Computed values

formula & theory & remark & isochoric specific heat capacity from harmonic phonons at 500 K [J g⁻¹ K⁻¹] & isochoric specific heat capacity from harmonic phonons at 600 K [J g⁻¹ K⁻¹] \\
\hline
amorphous As36Ge28S36 & r2SCAN+rVV10 & a learned potential made the glass & 0.410 & 0.414 \\